Computed values

We ran HSE06 with independent particles on Cs3MnF7 in P4/mbm (wavelength: 193) and found that its α_HSE06(193 nm) is 7.07 per μm, its HSE06 high-frequency dielectric constant in the independent-particle approximation is 2.46 and its constringence from HSE06 hybrid-functional bands is 53.6.